{"formula": "Nb9Pt4Ga", "sg": "I4/mcm", "xc": "r2SCAN", "mean Bader effective charge QB of Nb [e]": 0.76, "mean Bader effective charge QB of Pt [e]": -1.46, "mean Bader effective charge QB of Ga [e]": -1.01}
{"formula": "a-Zr13La9.9Hf6.5Nb4.8O65.8", "xc": "r2SCAN+rVV10", "remark": "a learned potential made the glass; this method failed its lab check; its conductivities tend to be low", "Allen–Feldman thermal conductivity κAF at 300 K [W/m-K]": 0.834, "thermal diffusivity α at 300 K [mm²/s]": 0.350}
{"formula": "MoSi2", "sg": "P6222", "case": "in the unit cell of CrSi2", "xc": "HSE06", "computed Eg (direct) [eV]": 1.273}
{"formula": "TiAlN2 (001) [rock salt (100)] on an Ag3AsS4 (010) substrate", "xc": "r2SCAN+rVV10 with HSE06 band edges", "remark": "this method failed a lab check: a barrier's change between two metals on one substrate", "ΦBn [eV]": 0.05, "ΦBp [eV]": 1.54}
{"formula": "CoNaNp2S4", "sg": "Cmcm", "xc": "r2SCAN", "largest sphere-integrated spin magnetisation [Bohr magnetons]": 3.59}
{"formula": "ordered Sc0.6Ga0.2Al0.2N", "sg": "R3m", "case": "+1.5% [0001] uniaxial strain", "xc": "PBEsol", "static relative permittivity": 12.2}
{"formula": "Si3Ge (112) [diamond structure (110)] grown on Sr2Ta2O7 (010)", "xc": "r2SCAN+rVV10 with HSE06 band edges", "band offset VBM(film) − VBM(substrate) [eV]": 3.68, "band offset CBM(film) − CBM(substrate) [eV]": 0.15}
{"formula": "Cu2Te4ThTl2", "sg": "C2/m", "xc": "r2SCAN+rVV10", "hole eff. mass (b direction) [m0]": 0.48, "effective mass of holes at 18° to the a-axis [m0]": 2.0, "valence-band hole effective mass at an angle of 18° to the reciprocal axis c* [m0]": 4.8}
{"formula": "NbMnNiPt", "sg": "Pmmm", "xc": "r2SCAN", "Vzz(Nb) [×10²¹ V/m²]": -1.39, "magnitude of e²qQ/h at the Nb site [MHz]": 10.8, "highest Nb NQR frequency [MHz]": 1.72, "Vzz(Mn) [×10²¹ V/m²]": -1.54}
{"formula": "LaNaOTe", "sg": "P4/nmm", "xc": "HSE06", "computed bandgap [eV]": 2.85}
{"formula": "ScPdSn", "sg": "P-62m", "xc": "r2SCAN", "computed band gap with SOC [eV]": 0.00}
{"formula": "Al4C6Nb12PSi", "sg": "P-6", "xc": "r2SCAN", "magnetization M [μB per atom]": 0.00}